First-principles data

Calculations on Hg3S2Se in P31m with r²SCAN0 yield a theoretical energy gap of 1.04 eV. With DFT (r2SCAN), we obtain for Ag4Ga4Zn3 in Pmmm a theoretical energy gap of 0.00 eV. Calculations on In3Sm2TbTe6 in C2/m with hybrid DFT (HSE06) (remark: 4f levels left out) yield a theoretical energy gap of 0.12 eV. With hybrid DFT (HSE06), we obtain for Hf5N4 in I4/m a theoretical energy gap of 0.00 eV. Calculations on Zn4BeS5 in I-4m2 with hybrid DFT (HSE06) yield a theoretical energy gap of 3.76 eV. Calculations on HfNbC2 in P-6m2 with DFT (LDA) yield a theoretical energy gap of 0.00 eV. With DFT-PBEsol, we obtain for AlAsInP in Pmm2 (-3.6% biaxial strain in the (010) plane) a theoretical energy gap of 0.74 eV. Calculations on the (11-20) face of CsHSe in R3m (16.8 Å film) with sX-LDA yield a theoretical energy gap of 3.18 eV. With TASK, we obtain for Ba4S5Se3Si2 in P1 a theoretical energy gap of 4.02 eV. With hybrid DFT (HSE06), we obtain for La2NiTe in R-3m a theoretical energy gap of 0.00 eV. With hybrid DFT (HSE06), we obtain for a random alloy of La2Sn1.5Zr0.5O7 in Fd-3m a theoretical energy gap of 4.90 eV. With hybrid DFT (HSE06), we obtain for BiNOZn in P4/nmm (at 12 GPa) a theoretical energy gap of 1.64 eV. With hybrid DFT (HSE06), we obtain for Ba2H3Br in P-3m1 (+3% shear strain between [11-20] and [1-100]) a theoretical energy gap of 3.09 eV. Calculations on Be3CdHg3S7 in R3m (-0.5% uniaxial strain along [0001]) with DFT (r2SCAN) yield a theoretical energy gap of 0.66 eV. Calculations on IrTe6Ti3 in R-3 with hybrid DFT (HSE06) yield a theoretical energy gap of 0.00 eV. With hybrid DFT (HSE06), we obtain for Bi3GeLi3Mg5 in R3m a theoretical energy gap of 1.01 eV. With hybrid DFT (HSE06), we obtain for AuCd2InTe4 in Pmn21 a theoretical energy gap of 0.82 eV. Calculations on F4Mg15NO14Ti2 in P2/m with DFT (r2SCAN) yield a theoretical energy gap of 0.00 eV. Calculations on Tl2SeO4 in Pnma with LAK yield a theoretical energy gap of 3.93 eV. Calculations on AlScZn4 in F-43m with hybrid DFT (HSE06) yield a theoretical energy gap of 0.00 eV. Calculations on a (100) film of PtZn3 (about 8 Å thick, with Ni for the outermost Pt) with HISS yield a theoretical energy gap of 0.00 eV. With hybrid DFT (HSE06), we obtain for Fe2CuAl in I4/mmm a theoretical energy gap of 0.00 eV. Calculations on EuSe3Sr2 in P-3m1 with hybrid DFT (HSE06) yield a theoretical energy gap of 1.47 eV. With r²SCAN+rVV10, we obtain for IrSbZn2 in Cmc21 a theoretical energy gap of 0.00 eV.